Calculated properties

At the r2SCAN+rVV10 level, In₂GaNpCl₆ (space group R3) shows a formation energy of -1.49 eV per atom.

At the r2SCAN level, PtAgSn₂ (space group P3̄m1) shows a field gradient Vzz (Ag) of -10.6 ×10²¹ V/m², a field gradient's asymmetry (Ag) of 0.00, a field gradient Vzz (Sn) of 5.53 ×10²¹ V/m² and a field gradient's asymmetry (Sn) of 0.00.

At the r2SCAN level, Ni₁₅Al₄Sn (space group P4/mmm) shows a shear modulus of 96.4 GPa, a Young's modulus of 249 GPa, a Poisson ratio of 0.29, a density of 8.14 g/cm³, a hydrostatic bulk modulus of 198 GPa and a universal anisotropy index of 1.1.

At the GW (G0W0@r2SCAN) level, LaSnSbO6 (space group P312) (start: r²SCAN) shows a theoretical band gap of 5.76 eV.

According to r2SCAN+rVV10, C₈H₇O₂RbTe (space group P2₁/c) has an energy above hull of 238 meV/atom, a cohesive energy of 4.85 eV/atom, a density of 2.42 g/cm³ and a formation energy with spin-orbit coupling of -0.263 eV/atom.

According to r2SCAN+U, In₂VO₅ (space group Pna2₁) (at 600 K) has a median free path (heat carriers) of 21 nm, a median speed (heat carriers) of 3.1 km/s and a median lifetime (heat carriers) of 5.0 ps.

According to r2SCAN, YPaN₂Te (space group I4mm) has a mean Bader charge (Y) of 2.00 e, a mean Bader charge (Pa) of 2.45 e, a mean Bader charge (N) of -1.62 e and a mean Bader charge (Te) of -1.21 e.

At the r2SCAN with HSE06 band edges level, a Hᵢ center in Ca₆SnO₈ (space group Fm3̄m) (in the growth that favours it most) shows a formation energy with Fermi level in mid gap of 0.37 eV.

At the HSE06 with spin–orbit coupling level, electron transport in BiGaCl₄ (space group C2/c) shows a Seebeck coefficient at 600 K (doping 1e+18 per cm³) of -655 μV/K, a Seebeck coefficient at 600 K (doping 1e+19 per cm³) of -457 μV/K, a Seebeck coefficient at 600 K (doping 1e+20 per cm³) of -260 μV/K and a Seebeck coefficient at 600 K (doping 1e+21 per cm³) of -73 μV/K.

According to r2SCAN+U, ZnFeGeO₄ (space group P4₁22) has a hole mass (in the ab plane) of 9.2 m_e and a hole mass (along c) of 5.0 m_e.

According to r2SCAN with spin–orbit coupling, Mg₃HgTe₄ (space group P4̄3m) has a undoped Seebeck coefficient (900 K) of -493 μV/K.

At the r2SCAN with spin–orbit coupling level, AgAlCr₄Se₈ (space group F4̄3m) shows an orbital moments (spins along a, Ag) of 0.004 μB and an orbital moments (spins along a, Cr) of -0.004 μB.

At the EAM (force field) level, TaNi (space group P4/nmm) (+0.75% biaxial strain in the (001) plane) shows a lowest optical phonon at the zone centre (negative if imaginary) of 110.3 cm⁻¹.

According to r2SCANh, PbZn₄SeTe₄ (space group R3m) has a theoretical smallest direct gap of 1.545 eV.

According to r2SCAN, BaCuNbS4 (space group I-4) has a volume of 24.5 Å³ per atom.

At the PET-OMat-S (machine-learned potential) level, HfO₂ (space group P4₂/nmc) (+2% uniaxial strain along [110]) shows an energy relative to the unstrained cell of 5.824 meV/atom and a uniaxial stress, positive in tension of 8.294 GPa.